Calculated properties

* Nb3S4Se4Ti [P3m1, no. 156], at 6 GPa: DFT (LDA) net spin moment 0.0 μ_B/atom
* InPS4 [I-4], Mn on In's site: r²SCAN with HSE06 band edges luminescence band width at room temperature for capture of an electron by the defect with charge 0 0.41 eV
* C12H6N4O2Zn [Pc]: r²SCAN and r²SCAN+rVV10 (remark: signs depend on the cell's orientation) electro-optic tensor element r21 1.05 pm/V, electro-optic tensor element r42 -0.82 pm/V, electro-optic tensor element r11 -0.81 pm/V, electro-optic tensor element r62 0.74 pm/V, electro-optic tensor element r23 -0.33 pm/V, electro-optic tensor element r31 0.22 pm/V
* BaCaS2 [R-3m, no. 166], +1.6% biaxial strain in the (0001) plane: DFT (r2SCAN) wavenumber of the lowest-lying optical phonon at the Brillouin zone centre (negative if imaginary) 104.9 cm^-1
* GaTiVO6 [P42nm]: DFT (r2SCAN) (remark: has imaginary modes) maximum imaginary frequency in the phonon spectrum (given as negative) -219 cm^-1, largest phonon frequency in the Brillouin zone 826 cm^-1
* C2GeInZr4 [P-6m2, no. 187]: DFT (r2SCAN) principal component of the electric field gradient at the indium site -26.0 ×10²¹ V/m², In-site field-gradient asymmetry parameter 0.00, In quadrupolar coupling magnitude 485 MHz, highest In NQR frequency 80.8 MHz, principal component of the electric field gradient at the germanium site -22.5 ×10²¹ V/m², Ge-site field-gradient asymmetry parameter 0.00
* HfSe2Te2Ti [P-3m1, no. 164], +1.5% uniaxial strain along [11-20]: HSE06+D3(BJ) (remark: without LO-TO splitting) ω_max(Γ) 305 cm^-1
* Rb2SrV4O12 [P4/nbm]: r²SCAN + spin-orbit coupling VB spin splitting 0.00 meV, valence-band spin-splitting constant 0.00 eV Å, CB spin splitting 0.00 meV, conduction-band spin-splitting coefficient α 0.00 eV Å
* NaCl-type OSr: DFT (r2SCAN) K_0 94 GPa [lab value: bulk modulus 89.28 GPa (298 K, isothermal)]
* In2SSe2 [P-3m1, no. 164]: r²SCAN+D3(BJ) volume per atom 25 A^3/atom
* orthorhombic InGaN2(100) [wurtzite (11-20)]/cubic perovskite KTaO3(110) interface, lattice match 2: r²SCAN+rVV10 interfacial work of separation 1.26 J/m², closest atomic contact across the interface 1.87 Å, interface dipole 1.01 eV
* B4CrMo [R3m, no. 160], double counting: fixed, bands: r2scan, kelvin: 600: r²SCAN+DMFT at 600 K with a fixed double counting, paramagnetic paramagnetic DMFT band gap 0.0 eV, DFT+DMFT mass enhancement factor 1.20, DMFT electronic specific heat coefficient per formula unit 5.8 mJ/(mol K²), largest long-lived local moment along one axis in paramagnetic DMFT 0.19 μ_B, largest instantaneous local magnetic moment along one axis from DMFT 1.87 μ_B
* P3Rh6ScSi [P-6, no. 174]: DFT (r2SCAN) volume per atom 14 A^3/atom
* B2GaV5 [I4/mcm, no. 140]: DFT (r2SCAN) elastic stiffness C11 459 GPa, elastic stiffness C12 103 GPa, elastic stiffness C13 121 GPa, elastic stiffness C33 346 GPa, elastic stiffness C44 162 GPa, elastic stiffness C66 155 GPa
* Cl6NiRa [R-3m, no. 166], on the lattice of RaPdCl6: BEEF-vdW K_0 13 GPa
* AgMgSc4 [P4/mmm, no. 123]: DFT (r2SCAN) principal component of the electric field gradient at the magnesium site -0.28 ×10²¹ V/m², Mg-site field-gradient asymmetry parameter 0.00, Mg quadrupolar coupling magnitude 1.33 MHz, highest Mg NQR frequency 0.400 MHz, principal component of the electric field gradient at the silver site -3.29 ×10²¹ V/m², Ag-site field-gradient asymmetry parameter 0.00
* BiRhO3 [Pnma], O vacancy, site 8d at 0.19 0.54 0.67, in the growth that favours it most: r²SCAN with HSE06 band edges defect formation energy at mid-gap 1.59 eV
* CrLi3Mn2O6 [C2/m, no. 12]: r²SCAN+U energy separation to the next valence band of the same spin 0.06 eV
* alpha-Fe6Ga5: DFT (r2SCAN) net spin moment 1.3 μ_B/atom
* HfO2 [Pbcn, no. 60]: DFT (r2SCAN) elastic stiffness C11 312 GPa, elastic stiffness C12 174 GPa, elastic stiffness C13 171 GPa, elastic stiffness C22 264 GPa, elastic stiffness C23 88.6 GPa, elastic stiffness C33 319 GPa
* ZnZrNb2O8 [P2], Al on Zn's site: r²SCAN with HSE06 band edges (remark: further charges may be stable) (0/1+) donor level above the valence band 4.11 eV
* O4RuSr [I41/amd, no. 141]: DFT (r2SCAN) largest phonon frequency in the Brillouin zone 878 cm^-1, ⟨ω_ph⟩ 318 cm^-1, Debye temperature from the mean lattice vibrational frequency 609 K, max. phononic bandgap width 418 cm^-1, zero-point energy (ZPE) 59.1 meV/atom, specific isochoric heat capacity c_v at T = 298 K 0.471 J/g·K
* As2CuLa2O2Pd [P-4m2, no. 115]: DFT (r2SCAN) K_0 88 GPa
* BCaCoH [P4/nmm, no. 129]: PBEsol+DMFT at 600 K with a fixed double counting smaller of the magnetic-ion shares of the valence and conduction band edge states in DMFT, taken as 0 when no gap exists or a wide band sets it 0.00 %